KCo(SO4)2 (C2/m) was studied in r2SCAN+U, where its formation energy relative to the convex hull equals 0.0 meV atom⁻¹ and its density ρ equals 2.97 g cm⁻³.